DFT results

We ran r²SCAN+rVV10 on K2CaMgP2 (Ibam) and found that its electric field gradient V_zz at K is -1.69 ×10²¹ V/m², its EFG asymmetry (K) is 0.46, its K NQCC (absolute value) is 2.47 MHz, its highest nuclear quadrupole resonance frequency of potassium is 1.28 MHz, its electric field gradient V_zz at Ca is 2.85 ×10²¹ V/m² and its EFG asymmetry (Ca) is 0.43.
We ran SevenNet-l3i5 (machine-learned potential) on a (11-20)-oriented surface of hexagonal CdSnS2 (P6_3mc) (film thickness 6.0 Å) and found that its surface energy γ is 0.19 J/m2.
When triclinic YMo6Se4S4 (P1) is calculated with r²SCAN, the DOS at E_F is 0.50 per eV per atom.
When tetragonal MgCd3 (I4/mmm) (keeping the MgAg3 lattice) is calculated with LDA, the computed energy band gap is 0.00 eV. As measured, unstrained MgCd3 (DO_19, P63/mmc) has a band gap of 0 eV (a metal, no gap).
We ran r²SCAN on LaPt2Ga5 (Immm) and found that its cell volume per atom is 18.6 Å^3/atom.
We ran HSE on Zn-site Bi (Bi_Zn) in rhombohedral ZnInGaO4 (R3m) (remark: further charges may be stable) and found that its ZPL energy for electron capture by the +2 charge state is 1.96 eV, its relaxation energy for electron capture in charge state +2 is 0.80 eV, its mean phonon energy E_ph for capture of an electron by the +2 charge state is 67 meV, its Huang–Rhys factor S (lower bound, electron capture, q = +2) is 12.0, its classical NMP barrier (e⁻ capture, initial charge state +2) is 0.41 eV and its E_em (radiative e⁻ capture, initial charge +2) is 1.15 eV.
When Mg3Ni3PtO8 (R-3m) is calculated with r²SCAN+U, the shear modulus μ is 93.7 GPa, the Young's modulus is 235 GPa, the lateral contraction ratio ν is 0.26, the density is 6.32 g/cm^3, the bulk modulus is 161 GPa and the elastic anisotropy (universal index) is 0.00.
When electrons in Sr2TiO4 (P21/c) is calculated with HSE06 + SOC, the Seebeck coefficient at 900 K and a carrier concentration of 1e+18 cm⁻³ is -626 μV K⁻¹, the Seebeck coefficient at 900 K and a carrier concentration of 1e+19 cm⁻³ is -429 μV K⁻¹, the Seebeck coefficient at 900 K and a carrier concentration of 1e+20 cm⁻³ is -240 μV K⁻¹ and the Seebeck coefficient at 900 K and a carrier concentration of 1e+21 cm⁻³ is -107 μV K⁻¹.
When Ca5Si2As6 (Pbam) is calculated with r²SCAN, the avg. Bader vol. (Ca) is 14.2 Å³, the avg. Bader vol. (Si) is 15.6 Å³ and the avg. Bader vol. (As) is 34.5 Å³.
When monoclinic VWMo (Cm) is calculated with r²SCAN, the ħω_p is 6.35 eV, the RMS Fermi velocity is 6.76 ×10⁵ m/s, the ρ_0λ product is 8.73 ×10⁻¹⁶ Ω m², the lowest Drude plasma frequency is 6.11 eV, the ω_p,max is 6.52 eV and the ρλ product along the best axis is 8.27 ×10⁻¹⁶ Ω m².
We ran GGA-PBEsol on rhombohedral SrPdGa2 (R-3m) and found that its cell volume per atom is 22.1 Å^3/atom.
When monoclinic In2UCl4F2 (C2/m) is calculated with r²SCAN+rVV10, the average Bader charge of In is 0.85 e, the average Bader charge of U is 2.56 e, the average Bader charge of Cl is -0.71 e and the average Bader charge of F is -0.72 e.
When triclinic KCu2CrCl8 (P-1) is calculated with HSE, the max abs(m) in Cr atomic spheres is 2.76 μB, the max abs(m) in Cu atomic spheres is 0.66 μB and the max abs(m) in Cl atomic spheres is 0.14 μB.
We ran r²SCAN on orthorhombic Sc8IrIn2 (Immm) and found that its ħω_p is 2.12 eV, its RMS Fermi velocity is 2.48 ×10⁵ m/s, its ρ_0λ product is 29.6 ×10⁻¹⁶ Ω m², its lowest Drude plasma frequency is 1.63 eV, its ω_p,max is 2.62 eV and its ρλ product along the best axis is 19.8 ×10⁻¹⁶ Ω m².
When NaLiTi2S4 (P2/m) (1 + 1 superlattice) is calculated with r²SCAN, the formation energy is -1.60 eV atom⁻¹.
When 119Sn Mössbauer spectroscopy of tetragonal SrMgInSn2 (I-4m2) is calculated with r²SCAN, the tin isomer shift referenced to SnO2 or CaSnO3 is 2.23 mm/s, the Mössbauer quadrupole splitting of tin is 1.45 mm/s, the electric field gradient V_zz at Sn is -16.4 ×10²¹ V/m² and the EFG asymmetry (Sn) is 0.65.
When amorphous Ta72Sr28 oxide is calculated with r²SCAN+rVV10 (remark: a learned potential made the glass), the density is 7.061 g/cm^3, the Young's modulus is 85.701 GPa, the mean number of nearest neighbours around a cation is 6.335, the mean bond length ⟨d⟩ is 2.196 Å and the formation energy is -3.161 eV atom⁻¹.
When Zn substituting for Pt (next to 3 Ga, 4 Pt and 4 Y) in Y2Pt4InGa (P-3m1) (6.25% Zn) is calculated with r²SCAN, the N(E) within ~0.4 eV of E_F is 0.466 states/eV per atom.
When a (001)-oriented surface of orthorhombic Zr4NiN2 (Cmcm) (terminated by ZrNi over Zr) is calculated with r²SCAN, the work function φ is 3.93 eV.
When RuGe2 (I4/mcm) is calculated with r²SCAN, the formation energy is -0.08 eV atom⁻¹.
When monoclinic In2VCl2F2 (C2/m) is calculated with HSE, the computed energy band gap of an isolated layer is 2.35 eV.
When Fr2PuO2Cl4 (C2/m) is calculated with r²SCAN+rVV10 shifted to the HSE06 gap, the long-wavelength refractive index is 1.77, the optical dielectric constant is 3.13, the 589 nm refractive index is 1.81, the Δn(λ → ∞) is 0.016, the Δn at 589 nm is 0.034 and the Abbe number is 20.
When monoclinic C8H13NO3S (P2_1) is calculated with r²SCAN + SOC, the energy separation of the spin-split valence bands is 0.00 meV and the spin-splitting energy ΔE (CB) is 0.00 meV.
We ran r²SCAN on orthorhombic SrCa2RhO5 (Immm) and found that its avg. Bader vol. (Sr) is 17.3 Å³, its avg. Bader vol. (Ca) is 11.7 Å³, its avg. Bader vol. (Rh) is 10.2 Å³ and its avg. Bader vol. (O) is 13.7 Å³.